Calculated properties

According to Stillinger-Weber (force field), ZnHgTe2 (P3m1, no. 156) has a cell volume of 123.5 Å³ and a number of formula units Z of 1.
According to DFT (PBEsol), ordered Sn0.75Ge0.25Te (Pmmm, no. 47) has a unit cell volume (8 atoms) of 236.6 Å³.
According to DFT (r2SCAN), Si2C2H3Cl5 (P-1, no. 2) has a unit cell volume of 485.0 Å³ and a number of formula units Z of 2.
At the DFT (r2SCAN) level, NaBaPb3 (I4mm) shows a conventional cell volume of 353.0 Å³ and a number of formula units Z of 2.